DFT-HSE06 predicts that Fe₃Ge₂O₈ in Cmce has a net magnetic moment μ of 0.00 μ_B/atom.
r²SCAN+U gives SrNiF4 in Cmc21 a net magnetic moment μ of 0.00 μ_B/atom.